Simulation summary

| Compound | Space group | Functional | Remark | Total magnetic moment [μB/formula unit] |
|---|---|---|---|---|
| Zr2SnH3 | P4/nmm | r²SCAN | - | 0.00 |
| Ta$_{5}$RuB$_{4}$ | P4/m, #83 | PBE | - | 0.00 |
| K2Co3ZrF12 | R-3m | r²SCAN | another spin order may be lower | 3.01 |
| AcAlF$_{6}$ | R$\bar{3}$, #148 | r²SCAN+rVV10 | - | 0.00 |
| Pu$_{2}$InSi | P4/mmm, #123 | BEEF-vdW | not the ground state | 0.00 |
| CaMnCr$_{4}$Se$_{8}$ | F$\bar{4}$3m, #216 | HLE16 | another spin order may be lower | 17.00 |
| VAgAl | P4/nmm, #129 | PBEsol | - | 0.00 |
| Pr$_{3}$ZnC | Pm$\bar{3}$m, #221 | PBE | another spin order may be lower | 7.11 |